First-principles data

formula & space group & method & result \\
\hline
Zn$_3$BeTe$_4$ & P3m1 & r2SCAN+rVV10 & volume of the conventional unit cell 213.8 Å³; number of atoms in the cell 8; volume per atom 26.72 Å³ \\
orthorhombic AlScSe2Te & Imm2, No. 44 & r²SCAN & volume of the conventional unit cell 257.1 Å³; number of atoms in the cell 10 \\
B2PAs & P-4m2 & GFN1-xTB (tight binding) & volume of the conventional unit cell (Z = 1) 50.13 Å³ \\
ordered Cs$_{0.5}$Rb$_{0.5}$Au & P4/mmm & GGA-PBEsol & volume of the conventional unit cell (4 atoms) 137.3 Å³ \\
NbNiSi & P4/nmm & GGA-PBEsol & volume of the conventional unit cell (6 atoms) 79.86 Å³; volume per atom 13.31 Å³ \\
Ca$_3$GeN & Pm$\bar{3}$m & r²SCAN & volume of the conventional unit cell 110.1 Å³; number of formula units Z 1 \\
K$_2$SrCd$_2$Te$_4$ & C2/m & r²SCAN & volume of the conventional unit cell (Z = 2) 662.7 Å³ \\
Eu$_2$GeO$_4$ & P2$_1$ & r²SCAN & volume of the conventional unit cell (14 atoms) 220.9 Å³; volume per atom 15.78 Å³ \\
Nb$_4$C$_3$Cl$_2$ & P$\bar{3}$m1 & r2SCAN+rVV10 & volume of the conventional unit cell (Z = 1) 126.5 Å³ \\
C$_3$H$_{20}$N$_4$O$_{10}$ & Fmm2 & r2SCAN+D3(BJ)-ATM & volume of the conventional unit cell (Z = 4) 1158 Å³ \\
SrCaCu$_2$F$_8$ & I422 & SevenNet-0 (machine-learned potential) & volume of the conventional unit cell 332.7 Å³; number of atoms in the cell 24; volume per atom 13.86 Å³ \\
TiNb$_2$RuN$_2$ & Imm2 & SevenNet-0 (machine-learned potential) & volume of the conventional unit cell (12 atoms) 155.1 Å³; volume per atom 12.93 Å³ \\